PBEsol gives monoclinic Sr2Sc3InO8 (Cm) (+1.5% equibiaxial strain in (100)) a calculated band gap of 3.02 eV.
HSE06 gives a (1 1 1)-oriented surface of low-temperature GeS2 (Fdd2) (outermost layer S, subsurface Ge and S, from the bulk band edges) a surface electron affinity of 3.66 eV.
r2SCAN gives Na2CaZnAs2 (Pmc21) a distance to the next valence band of 0.03 eV.
r2SCAN predicts that orthorhombic Ta6W5Mo (Immm) has a states at the Fermi level of 0.75 per eV per atom.